DFT results

| Formula | Space group | Functional | Electron occupation of the 4p subshell per rubidium atom | Centroid of the occupied Rb 4p PDOS (E_F = 0) [eV] | Electron occupation of the 3p subshell per potassium atom | Centroid of the occupied K 3p PDOS (E_F = 0) [eV] | Electron occupation of the 5s subshell per indium atom | Centroid of the occupied In 5s PDOS (E_F = 0) [eV] |
|---|---|---|---|---|---|---|---|---|
| RbKIn2Pb2 | No. 99 | DFT (r2SCAN) | 6.0 | -12.64 | 6.0 | -15.54 | 1.2 | -5.08 |